Within PBEsol, tetragonal MgHg$_{2}$ZnS$_{4}$ in I$\bar{4}$2m is found to have a cell volume V of 367.2 Å³, a number of formula units Z of 2 and a volume per atom of 22.95 Å³.